compound; theory; remark; result
AgGaTe2(101)/SnTe(110) junction; r2SCAN+rVV10; -; "work of separation 0.37 J/m²; d_min (film–substrate) 2.79 Å; interface dipole 0.08 eV"
YSi(010)/PtSe2(0001) junction; r2SCAN+rVV10; -; "work of separation 1.47 J/m²; d_min (film–substrate) 2.78 Å; work function difference (YSi minus PtSe2) -2.45 eV"
SrPd5(10-10)/Au(110) junction, lattice match 4; r2SCAN+rVV10; -; "work of separation 2.92 J/m²; d_min (film–substrate) 2.62 Å; work function difference (SrPd5 minus Au) 0.288 eV"
Li2S(110)/InP(110) junction; r2SCAN+rVV10; -; "work of separation 1.16 J/m²; d_min (film–substrate) 2.52 Å; interface dipole -1.10 eV"
GeS(100)/Sc2O2S(0001) junction; r2SCAN+rVV10; -; "work of separation 0.37 J/m²; d_min (film–substrate) 2.71 Å; interface dipole -0.09 eV"
Mo3Te4(10-11)/AlGaN2(010) [wurtzite (10-10)] junction; r2SCAN+rVV10; this method failed a lab check: work of separation; work of separation 0.638 J/m²
K(110)/Ti(10-11) junction; r2SCAN+rVV10; -; "work of separation 1.03 J/m²; d_min (film–substrate) 3.34 Å; work function difference (K minus Ti) -1.59 eV"
Cmcm ScGe2(010) on Cmce Bi2TeO6(010); r2SCAN+rVV10; this method failed a lab check: work of separation; work of separation 3.31 J/m²
InBr(010)/SrGd2O4(001) junction; r2SCAN+rVV10; -; "work of separation 0.62 J/m²; d_min (film–substrate) 2.26 Å; interface dipole 0.37 eV"
HoRh(110)/RbCl(110) junction, lattice match 3; r2SCAN+rVV10; this method failed a lab check: work of separation; work of separation 0.585 J/m²
NbRh3(111)/Th(111) junction; r2SCAN+rVV10; -; "work of separation 4.17 J/m²; d_min (film–substrate) 2.60 Å; work function difference (NbRh3 minus Th) 1.50 eV"
Ni3P(101)/Cu3Al(100) junction; r2SCAN+rVV10; -; "work of separation 3.27 J/m²; d_min (film–substrate) 2.26 Å; work function difference (Ni3P minus Cu3Al) 0.0866 eV"
NbC(100)/CaO(100) junction; r2SCAN+rVV10; this method failed a lab check: work of separation; work of separation 0.746 J/m²
BaO(100)/InGa3N4(010) [wurtzite (11-20)] junction; r2SCAN+rVV10; -; "work of separation 1.64 J/m²; d_min (film–substrate) 2.03 Å; interface dipole -3.88 eV"
Ag(111)/YAlO3(100) (orthorhombic perovskite type) stack; r2SCAN+rVV10; this method failed a lab check: a work of adhesion's change between two substrates; "work of separation 0.87 J/m²; work of adhesion (capped at twice the metal surface energy) 0.87 J/m²; contact angle θ 107 °"
W(110) on TiN(001) (rock salt structure); r2SCAN+rVV10; -; "work of separation 3.24 J/m²; work of adhesion (capped at twice the metal surface energy) 3.24 J/m²; contact angle θ 99.9 °; film–substrate separation 2.12 Å"
Ag2BaS2(10-11)/Na3P(0001) junction, lattice match 2; r2SCAN+rVV10; -; "work of separation 0.799 J/m²; d_min (film–substrate) 2.38 Å; interface dipole 1.04 eV"
GaSe(0001) [P6_3/mmc]/CuInTe2(001) junction; r2SCAN+rVV10; -; "work of separation 0.14 J/m²; d_min (film–substrate) 3.59 Å; interface dipole -0.05 eV"
R-3m LiCoO2(10-14) on F-43m InP(110); r2SCAN+rVV10; -; "work of separation 1.01 J/m²; d_min (film–substrate) 2.22 Å; interface dipole -0.152 eV"
Bi2Te3(0001)/Ag2BaSnSe4(100) junction; r2SCAN+rVV10; -; "work of separation 0.24 J/m²; d_min (film–substrate) 3.56 Å"
Ag3Sn(021)/CuAl(10-1) junction; r2SCAN+rVV10; -; "work of separation 1.89 J/m²; d_min (film–substrate) 2.50 Å; work function difference (Ag3Sn minus CuAl) -0.09 eV"
Al(111)/Mg-ended MgB2(0001) (aluminium diboride type) stack; r2SCAN+rVV10; -; "work of separation 1.85 J/m²; work of adhesion (capped at twice the metal surface energy) 1.85 J/m²; film–substrate separation 2.60 Å"
YB2(11-20)/NdGa2(10-12) junction; r2SCAN+rVV10; -; "work of separation 2.22 J/m²; d_min (film–substrate) 2.00 Å; work function difference (YB2 minus NdGa2) -1.19 eV"
V2AlC(0001)/cubic ZrO2(110) junction; r2SCAN+rVV10; this method failed a lab check: work of separation; work of separation 2.43 J/m²
SnO2(110)/Cu2CdSnTe4(101) junction; r2SCAN+rVV10; -; "work of separation 1.09 J/m²; d_min (film–substrate) 2.00 Å; interface dipole 1.06 eV"
c-BN(110)/Sb2S3(100) junction; r2SCAN+rVV10; -; "work of separation 0.394 J/m²; d_min (film–substrate) 2.07 Å; interface dipole 0.758 eV"
Pmn21 Cu2ZnSiS4(010) on P63/mmc GaS(0001); r2SCAN+rVV10; -; "work of separation 0.272 J/m²; d_min (film–substrate) 2.45 Å; interface dipole 0.664 eV"
Fm-3m Co(100) on Pnma Ni2Si(001); r2SCAN+rVV10; -; "work of separation 4.09 J/m²; d_min (film–substrate) 2.33 Å; work function difference (Co minus Ni2Si) -0.0817 eV"
TaC(100)/HfC(100) junction; r2SCAN+rVV10; -; "work of separation 4.51 J/m²; d_min (film–substrate) 2.22 Å; work function difference (TaC minus HfC) -0.415 eV"
Mg3P2O8(011)/WSe2(0001) junction; r2SCAN+rVV10; -; "work of separation 0.187 J/m²; d_min (film–substrate) 2.79 Å; interface dipole 0.175 eV"
NiAl(110)/monoclinic Ga2O3(100) junction; r2SCAN+rVV10; this method failed a lab check: work of separation; work of separation 1.00 J/m²
Sn(100)/TiSi2(010) (C49 structure) stack; r2SCAN+rVV10; -; "work of separation 1.50 J/m²; work of adhesion (capped at twice the metal surface energy) 1.19 J/m²; contact angle θ 0 °; film–substrate separation 2.11 Å"